DFT results

r2SCAN predicts that CrFe5Ni6 (space group C2/m) has a distance to the convex hull of 49 meV atom⁻¹, an energy of cohesion of 4.61 eV atom⁻¹, a total DOS at the Fermi energy of 0.57 per eV per atom, a bare Sommerfeld coefficient of 16.1 mJ/(mol K²) and a density of 8.38 g/cm^3.
r2SCAN predicts that monoclinic In2Ag3Sc4 (space group C2/m, no. 12) has a distance to the convex hull of 80 meV atom⁻¹, an energy of cohesion of 3.61 eV atom⁻¹, a total DOS at the Fermi energy of 0.57 per eV per atom, a bare Sommerfeld coefficient of 12.06 mJ/(mol K²) and a density of 6.59 g/cm^3.
r2SCAN predicts that tetragonal Ga8Cu4La (space group I4/mmm, no. 139) has a distance to the convex hull of 77 meV atom⁻¹, an energy of cohesion of 3.48 eV atom⁻¹, a total DOS at the Fermi energy of 0.31 per eV per atom, a bare Sommerfeld coefficient of 9.4 mJ/(mol K²) and a density of 7.70 g/cm^3.
r2SCAN gives Zr6MnBi2 (space group P-62m) a distance to the convex hull of 0.0 meV atom⁻¹, an energy of cohesion of 5.00 eV atom⁻¹, a total DOS at the Fermi energy of 0.55 per eV per atom, a bare Sommerfeld coefficient of 11.70 mJ/(mol K²), a density of 8.30 g/cm^3 and a DFT+SOC formation energy of -0.322 eV atom⁻¹.
r2SCAN gives orthorhombic GaCu4Ge (space group Cmcm, no. 63) a distance to the convex hull of 71 meV atom⁻¹, an energy of cohesion of 3.72 eV atom⁻¹, a total DOS at the Fermi energy of 0.31 per eV per atom, a bare Sommerfeld coefficient of 4.38 mJ/(mol K²) and a density of 8.26 g/cm^3.
r2SCAN predicts that CaPt2GaSn (space group P4/nmm) has a distance to the convex hull of 56 meV atom⁻¹, an energy of cohesion of 4.75 eV atom⁻¹, a total DOS at the Fermi energy of 0.56 per eV per atom, a bare Sommerfeld coefficient of 6.60 mJ/(mol K²), a density of 10.04 g/cm^3 and a DFT+SOC formation energy of -0.819 eV atom⁻¹.
r2SCAN predicts that MgSc6S8 (space group Fm-3m) has a distance to the convex hull of 15 meV atom⁻¹, an energy of cohesion of 5.41 eV atom⁻¹, a total DOS at the Fermi energy of 0.30 per eV per atom, a bare Sommerfeld coefficient of 10.6 mJ/(mol K²) and a density of 3.26 g/cm^3.
r2SCAN+rVV10 predicts that tetragonal Sn4SbTe3 (space group I4/mmm, no. 139) has a distance to the convex hull of 22 meV atom⁻¹, an energy of cohesion of 3.22 eV atom⁻¹, a total DOS at the Fermi energy of 0.41 per eV per atom, a bare Sommerfeld coefficient of 7.68 mJ/(mol K²), a density of 6.64 g/cm^3 and a DFT+SOC formation energy of -0.185 eV atom⁻¹.
r2SCAN predicts that hexagonal PbPdLi (space group P6_3/mmc, no. 194) has a distance to the convex hull of 20 meV atom⁻¹, an energy of cohesion of 3.25 eV atom⁻¹, a total DOS at the Fermi energy of 0.33 per eV per atom, a bare Sommerfeld coefficient of 2.31 mJ/(mol K²), a density of 9.45 g/cm^3 and a DFT+SOC formation energy of -0.407 eV atom⁻¹.
r2SCAN predicts that Sc5ZrPt4 (space group P4/mmm) has a distance to the convex hull of 94 meV atom⁻¹, an energy of cohesion of 5.90 eV atom⁻¹, a total DOS at the Fermi energy of 0.64 per eV per atom, a bare Sommerfeld coefficient of 15.0 mJ/(mol K²), a density of 9.63 g/cm^3 and a DFT+SOC formation energy of -1.021 eV atom⁻¹.
r2SCAN+rVV10 gives tetragonal BiPb3Pt (space group P4_2/mnm, no. 136) a distance to the convex hull of 4 meV atom⁻¹, an energy of cohesion of 3.75 eV atom⁻¹, a total DOS at the Fermi energy of 0.39 per eV per atom, a bare Sommerfeld coefficient of 4.55 mJ/(mol K²), a density of 12.6 g/cm^3 and a DFT+SOC formation energy of -0.107 eV atom⁻¹.
r2SCAN predicts that Ba2Pd2In (space group Cmmm) has a distance to the convex hull of 52 meV atom⁻¹, an energy of cohesion of 3.54 eV atom⁻¹, a total DOS at the Fermi energy of 0.46 per eV per atom, a bare Sommerfeld coefficient of 5.45 mJ/(mol K²) and a density of 6.78 g/cm^3.
r2SCAN predicts that hexagonal Sn3Pd2CoMg3 (space group P-62m, no. 189) has a distance to the convex hull of 37 meV atom⁻¹, an energy of cohesion of 3.47 eV atom⁻¹, a total DOS at the Fermi energy of 0.32 per eV per atom, a bare Sommerfeld coefficient of 6.84 mJ/(mol K²), a density of 7.17 g/cm^3 and a DFT+SOC formation energy of -0.370 eV atom⁻¹.
r2SCAN gives Ba3Ag9Au2 (space group Immm) a distance to the convex hull of 61 meV atom⁻¹, an energy of cohesion of 3.03 eV atom⁻¹, a total DOS at the Fermi energy of 0.32 per eV per atom, a bare Sommerfeld coefficient of 10.5 mJ/(mol K²), a density of 8.72 g/cm^3 and a DFT+SOC formation energy of -0.256 eV atom⁻¹.
r2SCAN gives monoclinic Al9Cu3Y2 (space group C2/c, no. 15) a distance to the convex hull of 90 meV atom⁻¹, an energy of cohesion of 4.04 eV atom⁻¹, a total DOS at the Fermi energy of 0.34 per eV per atom, a bare Sommerfeld coefficient of 11.2 mJ/(mol K²) and a density of 4.34 g/cm^3.
r2SCAN predicts that LaPd2In (space group P63/mmc) has a distance to the convex hull of 0.0 meV atom⁻¹, an energy of cohesion of 4.48 eV atom⁻¹, a total DOS at the Fermi energy of 0.49 per eV per atom, a bare Sommerfeld coefficient of 4.60 mJ/(mol K²) and a density of 8.76 g/cm^3.